{"formula": "α-Ta2C", "sg": "P-3m1", "xc": "GGA-PBEsol", "unit cell volume [Å³]": 40.83, "number of atoms in the cell": 3}
{"formula": "rhombohedral MgHfAs2", "sg": "#166", "xc": "GGA-PBEsol", "unit cell volume (hexagonal axes) [Å³]": 240.7, "number of atoms in the cell": 12}
{"formula": "trigonal Zr2TiVS8", "sg": "#164", "xc": "LDA", "unit cell volume [Å³]": 222.6, "number of atoms in the cell": 12}
{"formula": "rhombohedral Bi3Te4", "sg": "#166", "xc": "r2SCAN+rVV10", "unit cell volume (hexagonal axes) [Å³]": 723.9, "number of formula units Z": 3}
{"formula": "Hf2N2Se", "sg": "Immm", "xc": "r²SCAN", "unit cell volume (Z = 2) [Å³]": 174.8}
{"formula": "cubic PbNbO3", "sg": "#221", "xc": "PET-OMat-S (machine-learned potential)", "unit cell volume (5 atoms) [Å³]": 69.40}
{"formula": "Ni2PdPtSn2", "sg": "P4mm", "xc": "r²SCAN", "unit cell volume (6 atoms) [Å³]": 95.88}
{"formula": "monoclinic Na3AlF6 (sodium hexafluoroaluminate)", "sg": "#14", "xc": "r²SCAN", "unit cell volume (Z = 2) [Å³]": 230.6}
{"formula": "TaNbAu3", "sg": "Cmcm", "xc": "HSE12s", "unit cell volume (Z = 4) [Å³]": 347.0}
{"formula": "tetragonal Hf5Mn4Pd", "sg": "#123", "xc": "r²SCAN", "unit cell volume (10 atoms) [Å³]": 170.3, "volume per atom [Å³]": 17.03}
{"formula": "orthorhombic ordered Zr0.5Ti0.5WSi2", "sg": "#25", "xc": "PET-OMAD-S (machine-learned potential)", "unit cell volume [Å³]": 123.7, "number of atoms in the cell": 8, "volume per atom [Å³]": 15.47}
{"formula": "Cs2K2BeAs2", "sg": "R-3m", "xc": "r2SCAN+D3(BJ)", "unit cell volume (hexagonal axes, Z = 3) [Å³]": 803.8}
{"formula": "Dy2FeRu3Si4", "sg": "C222", "xc": "MACE-MPA-0 (machine-learned potential)", "unit cell volume (20 atoms) [Å³]": 328.7, "volume per atom [Å³]": 16.44}
{"formula": "tetragonal MnGaGe", "sg": "#129", "xc": "BEEF-vdW", "remark": "doubtful", "unit cell volume (Z = 2) [Å³]": 92.79}
{"formula": "trigonal CSi3", "sg": "#156", "xc": "PET-OMat-S (machine-learned potential)", "unit cell volume [Å³]": 59.00, "number of formula units Z": 1, "volume per atom [Å³]": 14.75}
{"formula": "trigonal HfMoCN", "sg": "#156", "xc": "MACE-MPA-0 (machine-learned potential)", "unit cell volume (4 atoms) [Å³]": 45.36}
{"formula": "tetragonal Pt2Ni4Al3Ge3", "sg": "#139", "xc": "r²SCAN", "unit cell volume [Å³]": 311.5, "number of formula units Z": 2, "volume per atom [Å³]": 12.98}
{"formula": "cubic Rb2SiF6 (rubidium hexafluorosilicate)", "sg": "#225", "xc": "GGA-PBE", "unit cell volume [Å³]": 644.6, "number of formula units Z": 4}
{"formula": "Nb2WAl3", "sg": "R-3m", "xc": "optB86b-vdW", "unit cell volume (hexagonal axes, 18 atoms) [Å³]": 292.2}
{"formula": "monoclinic Ca4Ni4Ga", "sg": "#12", "xc": "r²SCAN", "unit cell volume (18 atoms) [Å³]": 363.8}
{"formula": "cubic CaLaGa2", "sg": "#225", "xc": "r²SCAN", "unit cell volume (16 atoms) [Å³]": 410.9}
{"formula": "rhombohedral aluminum carbide", "sg": "#166", "xc": "r2SCAN+rVV10", "unit cell volume (hexagonal axes) [Å³]": 239.8, "number of formula units Z": 3, "volume per atom [Å³]": 11.42}
{"formula": "GeH2ClI", "sg": "Pna21", "xc": "rVV10", "unit cell volume [Å³]": 923.4, "number of formula units Z": 8}
{"formula": "rhombohedral Ag4AsH", "sg": "#166", "xc": "GGA-PBEsol", "unit cell volume (hexagonal axes) [Å³]": 275.2, "number of formula units Z": 3}